Computed values

Within GGA-PBEsol, 2H-GaP is found to have a conventional cell volume (Z = 2) of 82.44 Å³.
Within PET-OMAD-S (machine-learned potential), Zr3HfSi4 (space group Pmmm) is found to have a unit cell volume of 139.0 Å³, a number of atoms in the cell of 8 and a volume per atom of 17.37 Å³.
Within r²SCAN+D3(BJ), La2Si2O7 (space group P21) is found to have a unit-cell volume (Z = 4) of 500.8 Å³.
AuHf3O (space group Pm-3m) was studied in GGA-PBE, where its cell volume V (Z = 1) equals 85.45 Å³ and its volume per atom equals 17.09 Å³.
LuLa3O6 (space group Pm) was studied in SevenNet-l3i5 (machine-learned potential), where its unit cell volume (10 atoms) equals 161.5 Å³.
NbNi3O6 (space group C2) was studied in r²SCAN+U, where its cell volume V (20 atoms) equals 225.0 Å³ and its volume per atom equals 11.25 Å³.
Within PET-OMAD-S+D3(BJ) (machine-learned potential), TiHf3S8 (space group P2/m) is found to have a volume of the unit cell (12 atoms) of 233.0 Å³.
AuI (space group Cmcm) was studied in rev-vdW-DF2 (remark: doubtful: it relaxed to a cell whose proportions differ from the given one's by over 8%), where its volume of the unit cell equals 270.6 Å³ and its number of formula units Z equals 4.